Simulation summary

RbKSc2P2O (space group #107) by PBEsol → calculated band-gap energy 0.0 eV
Na2LiUSe4 (space group #69) by r2SCAN → E_above_hull 28 meV atom⁻¹, energy of cohesion 3.83 eV/atom, calculated density 5.21 g/cm3, E_form (SOC) -1.429 eV/atom
amorphous Sb28Ge20Se47Te5 by r²SCAN with HSE06's shift (remark: a learned potential made the glass; this method failed a lab check: Tauc gap, between like materials) → calculated E_g (Tauc) 1.04 eV
CaB4O6F2 (space group #2), temperature: 300 K by r2SCAN → 90% thermal conductivity accumulation frequency at 100 nm grain size 600 1/cm
InAl4S7 (space group Pmn21) by r²SCAN shifted to the HSE06 gap → refractive index along the a axis at 589 nm 2.40, n_b(589 nm) 2.27, refractive index along the c axis at 589 nm 2.49
CuC3NH4I (space group #2) by r²SCAN and r²SCAN+rVV10 → ε_∞ 4.21, ionic contribution to the dielectric constant 0.81, index of refraction 2.05, Δn 0.335, reflectivity below the band gap 0.119, electronic polarizability 15.2 Å³ per formula unit
Ti10GaSb6 (space group #162) by r2SCAN → perceptual lightness L* 75, color coordinate a* 0.00, CIE b* 9, CIE 1976 a,b chroma 9
InSnF3 (space group Cm) by r²SCAN+rVV10 and r²SCAN (remark: signs depend on the cell's orientation) → e11 coefficient 0.62 C/m2, e12 coefficient 0.44 C/m2, e13 coefficient -0.39 C/m2, e15 coefficient 0.39 C/m2, e24 coefficient 0.56 C/m2, e26 coefficient 0.23 C/m2
LuTaO4 (space group I41/a), Zr on Lu's site by r²SCAN with HSE06 band edges → charge-state transition level (+/0) referenced to the VBM 4.94 eV, charge-state transition level (+/0) under the CBM 1.07 eV
AuCuO (space group #11) by PBEsol → formation enthalpy -0.1 eV/atom
rhodium monohydride (space group #225) by r2SCAN → plasma frequency 7.26 eV, Fermi velocity v_F (rms) 5.82 ×10⁵ m/s, figure of merit ρ_0λ 5.67 ×10⁻¹⁶ Ω m², spin polarisation of the current -17 %
Sr4Sn5Ge2 (space group P2/m) by r2SCAN → reflectivity (450 nm) 48 %, reflectivity (550 nm) 46 %, reflectivity (633 nm) 47 %, reflectivity (650 nm) 48 %